Simulation summary

Cmc21 SrBi2Ta2O9(100) on Cmce Bi2TeO6(010) | r2SCAN+rVV10 | work of separation 2.84 J/m² | shortest distance across 2.30 Å | interface dipole 0.37 eV
Sr2TiO4(001) with a Re(0001) overlayer, fit 2 | r2SCAN+rVV10 (remark: this method failed a lab check: work of separation) | work of separation 1.33 J/m²
Al3Sc(111) on anti-CdI2-type Ta2C(01−11) | r2SCAN+rVV10 | work of separation 3.11 J/m² | work of adhesion (at most twice the metal's surface energy) 3.00 J/m² | contact angle 0 degrees | spacing 2.22 Å
Sb2TeSe2(0001) with a BiPO4(0001) overlayer | r2SCAN+rVV10 | work of separation 0.30 J/m² | shortest distance across 2.90 Å
BaSb2O6(10-11) with a Pd(111) overlayer | r2SCAN+rVV10 (remark: this method failed a lab check: work of separation) | work of separation 1.28 J/m²
P63/mmc BaNiO3(11-20) on Pmc21 ScAlN2(010) [wurtzite (10-10)] | r2SCAN+rVV10 | work of separation 1.44 J/m² | shortest distance across 1.49 Å | interface dipole 1.52 eV
Be(0001) on B-terminated aluminium diboride-type HfB2(0001) | r2SCAN+rVV10 | work of separation 3.74 J/m² | work of adhesion (at most twice the metal's surface energy) 3.74 J/m² | contact angle 29 degrees | spacing 1.69 Å
Im-3m V(100) on Fm-3m MgO(100) | r2SCAN+rVV10 (remark: this method failed a lab check: work of separation) | work of separation 2.51 J/m²
TiTe2(0001) with a TaRu(110) overlayer | r2SCAN+rVV10 | work of separation 1.77 J/m² | shortest distance across 2.60 Å | contact potential -0.29 eV
cubic HfO2(110) with a K2HgO2(001) overlayer | r2SCAN+rVV10 | work of separation 0.73 J/m² | shortest distance across 2.12 Å | interface dipole -3.51 eV
ZrSiO4(110) with a Ta2Ni(110) overlayer | r2SCAN+rVV10 (remark: this method failed a lab check: work of separation) | work of separation 2.14 J/m²
SrMg2N2(10-11) with a SrO(100) overlayer | r2SCAN+rVV10 | work of separation 1.19 J/m² | shortest distance across 2.07 Å | interface dipole -0.788 eV
P4/mmm Ba2Nb5O9(001) on Pnnm PtO2(110) | r2SCAN+rVV10 (remark: this method failed a lab check: work of separation) | work of separation 3.03 J/m²
Cmm2 V2MoO8(010) on R-3m RbTmS2(10-14) | r2SCAN+rVV10 | work of separation 0.95 J/m² | shortest distance across 2.26 Å | interface dipole 1.28 eV
Pbcn Mo2C(010) on F-43m BeSe(110) | r2SCAN+rVV10 (remark: this method failed a lab check: work of separation) | work of separation 1.94 J/m²
I-42d AgAlS2(110) on R-3 CaSnF6(01-12) | r2SCAN+rVV10 | work of separation 0.56 J/m² | shortest distance across 1.79 Å | interface dipole 0.52 eV
R-3m KHoS2(0001) on Pmn21 Ag3PS4(100) | r2SCAN+rVV10 | work of separation 0.79 J/m² | shortest distance across 2.52 Å | interface dipole -3.31 eV
GaS(0001) with a NbPd3(101) overlayer | r2SCAN+rVV10 (remark: this method failed a lab check: work of separation) | work of separation 1.37 J/m²
AlP(110) with a Ca2Nb2O7(110) overlayer | r2SCAN+rVV10 | work of separation 1.01 J/m² | shortest distance across 1.83 Å
Fm-3m TiN(100) on P3121 Te(10-10) | r2SCAN+rVV10 (remark: this method failed a lab check: work of separation) | work of separation 0.788 J/m²
MnAs(10-10) with a Nb4O5(100) overlayer | r2SCAN+rVV10 | work of separation 2.45 J/m² | shortest distance across 2.16 Å | contact potential -0.88 eV
P-4m2 AlInP2(112) [zincblende (110)] on P-4m2 HgCdTe2(100) [zincblende (110)] | r2SCAN+rVV10 | work of separation 0.60 J/m² | shortest distance across 2.48 Å | interface dipole 0.23 eV
Au(001) on α-MoB-type WB(112) | r2SCAN+rVV10 | work of separation 2.70 J/m² | work of adhesion (at most twice the metal's surface energy) 2.70 J/m² | contact angle 20 degrees | spacing 1.91 Å
Ta(110) on Al2O3(01−12) (corundum type) | r2SCAN+rVV10 (remark: this method failed a lab check: a work of adhesion's change between two substrates) | work of separation 2.04 J/m² | work of adhesion (at most twice the metal's surface energy) 2.04 J/m² | contact angle 107 degrees
Cmc21 Sr2Nb2O7(010) on I-4 ZnGa2Te4(100) | r2SCAN+rVV10 | work of separation 0.18 J/m² | shortest distance across 3.13 Å | interface dipole 0.08 eV
monoclinic HfZrO4(001) [ferroelectric hafnia (100)] with a Sb2Te3(0001) overlayer | r2SCAN+rVV10 | work of separation 0.34 J/m² | shortest distance across 3.21 Å | interface dipole -0.39 eV
BaSb2O6(10-11) with an Au(111) overlayer | r2SCAN+rVV10 (remark: this method failed a lab check: work of separation) | work of separation 0.742 J/m²
CuAlSe2(103) with a CuInSe2(103) overlayer, fit 2 | r2SCAN+rVV10 | work of separation 1.55 J/m² | shortest distance across 2.38 Å | interface dipole -0.50 eV
Sr3BiN(110) with an IrO2(100) overlayer | r2SCAN+rVV10 (remark: this method failed a lab check: work of separation) | work of separation 1.76 J/m²
A15 W(111) with a Pt6Si5(001) overlayer | r2SCAN+rVV10 | work of separation 5.48 J/m² | shortest distance across 2.49 Å | contact potential 0.78 eV
RuSb2(101) with a CaO(100) overlayer | r2SCAN+rVV10 | work of separation 0.777 J/m² | shortest distance across 2.24 Å | interface dipole -2.05 eV
GaSb(110) with an Ir2Si(010) overlayer | r2SCAN+rVV10 (remark: this method failed a lab check: work of separation) | work of separation 2.22 J/m²